In2AlBAs4 [Cm] was studied in PBEsol, where its unit-cell volume equals 362.6 Å³ and its number of atoms in the cell equals 16. Within PBE0, lammerite (Cu3(AsO4)2) [P21/c] is found to have a unit-cell volume (26 atoms) of 300.0 Å³.